{"compound": "NiCl2", "space_group": "R-3m", "method": "r2SCAN+U+rVV10", "exfoliation energy [meV/Å²]": 14.1, "exfoliation energy [meV/atom]": 49, "layer ionisation energy [eV]": 7.72, "layer electron affinity [eV]": 4.53}
{"compound": "Nb2Tl3Se4", "space_group": "R3m", "method": "r2SCAN+rVV10", "exfoliation energy [meV/Å²]": 37.2, "exfoliation energy without the dispersion term [meV/Å²]": 18.9}
{"compound": "CuGe6Te7", "space_group": "R-3", "method": "r2SCAN+rVV10", "exfoliation energy [meV/Å²]": 34.6, "exfoliation energy without the dispersion term [meV/Å²]": 21.1}
{"compound": "Zr5Te6", "space_group": "P6_3/mmc", "method": "r2SCAN+rVV10", "exfoliation energy [meV/Å²]": 27.2, "exfoliation energy without the dispersion term [meV/Å²]": 7.8}
{"compound": "layered monoclinic germanium(IV) selenide", "system": "orbitals: Ge Se", "method": "r2SCAN+rVV10", "exfoliation energy [meV/Å²]": 12.3, "share of Ge s at the top of a free layer's filled states [%]": 0.00, "share of Ge p at the top of a free layer's filled states [%]": 0.00, "share of Se s at the top of a free layer's filled states [%]": 0.00, "share of Se p at the top of a free layer's filled states [%]": 98, "share of Ge s at the bottom of a free layer's empty states [%]": 29}
{"compound": "GeP2Se6", "space_group": "R3", "method": "r2SCAN+rVV10", "exfoliation energy [meV/Å²]": 17.8, "exfoliation energy [meV/atom]": 67, "layer ionisation energy [eV]": 5.97, "layer electron affinity [eV]": 5.04}